First-principles data

Calculations on La3CuTiS7 (P63) with DFT (r2SCAN) yield a magnetic moment of 0.00 μB/formula unit.
Calculations on Hg2SiO4 (Fddd) with DFT (r2SCAN) yield a net magnetic moment of 0.00 μB per formula unit.
With PBEsol+SOC, we obtain for Mn2CoSn3 (Cmmm) (remark: doubtful: the result may owe much to the strain of another method's geometry) a net magnetic moment of 5.68 μB per formula unit.
Calculations on huntite-type GdCr3(BO3)4 with r2SCAN+U yield a magnetic moment of 16.0 μB/formula unit.
Calculations on LiPbFeF6 (P-31c) with PBE+U yield a magnetic moment per formula unit of 0.00 μB.
With r2SCAN+D4, we obtain for TaOI2 (C2/m) a net moment m per formula unit of 0.00 μB.
With DFT (r2SCAN), we obtain for LaSc2Mg9 (R-3m) a net moment of 0.00 μB/formula unit.
Calculations on FeRuPt4Ni4 (P4mm) with r2SCAN+rVV10 (remark: another spin order may be lower) yield a total magnetic moment per formula unit of 8.06 μB.
Calculations on Cd4FeOTe4 (I-4) with DFT-PBEsol (remark: another spin order may be lower) yield a total spin moment per formula unit of 4.01 μB.
Calculations on IrNi4 (Immm) with BLYP (remark: another spin order may be lower) yield a magnetic moment of 2.00 μB per formula unit.
With HSEsol, we obtain for CoGa3 (P42/mnm) a total spin moment of 0.00 μB/formula unit.
Calculations on BaAu2Te2 (Fmmm) with r2SCAN+rVV10 yield a magnetic moment of 0.00 μB per formula unit.
With r2SCAN+U, we obtain for AcCoO3 (Imma) a net moment per formula unit of 2.0 μB.
With DFT (r2SCAN), we obtain for TlOs2O4(PO4) (P1) (remark: the magnetic order is undecided) a magnetic moment of 0.64 μB per formula unit.
Calculations on MgZr5N6 (C2/m) with DFT (r2SCAN) yield a net moment m per formula unit of 0.00 μB.
With r2SCAN+rVV10, we obtain for YCBr (C2/m) a net moment per formula unit of 0.00 μB.
Calculations on La2Th3Ge3C (P63/mcm) with DFT (r2SCAN) (remark: the magnetic order is undecided) yield a total spin moment per formula unit of 0.69 μB.
With DFT (r2SCAN), we obtain for TiCo2B4 (Immm) a magnetic moment of 0.00 μB/formula unit.
Calculations on Mg4TiAg5 (P4/mmm) with DFT (r2SCAN) (remark: another spin order may be lower) yield a net moment per formula unit of 1.14 μB.
Calculations on CaSeO3 (P21/c) with DFT (r2SCAN) yield a net moment m per formula unit of 0.00 μB.
Calculations on LaPt2Ge2 (P21/c) with DFT (r2SCAN) yield a net magnetic moment of 0.00 μB/formula unit.
With DFT (r2SCAN), we obtain for HfCoPtSi2 (Cmme) (remark: another spin order may be lower) a total spin moment of 0.91 μB/formula unit.
With DFT (r2SCAN), we obtain for Na3ZnF6 (P21/c) a magnetic moment of 1.0 μB per formula unit.
Calculations on BaSr7Ti8O24 (Pm-3m) with DFT (r2SCAN) yield a net magnetic moment of 0.00 μB/formula unit.